DFT results

- CsK3Pd2H4 [P4/mmm]: DFT (r2SCAN) unit cell volume 450.4 Å³, number of atoms in the cell 20, volume per atom 22.52 Å³
- CuPt-type PtAg: DFT (PBE) cell volume (hexagonal axes, Z = 3) 98.37 Å³
- Cd3HgTe4 [Pmm2]: DFT (r2SCAN) cell volume V 282.7 Å³, number of formula units Z 1
- Cu4S5 [I-42m]: r2SCAN+rVV10 unit cell volume (18 atoms) 276.5 Å³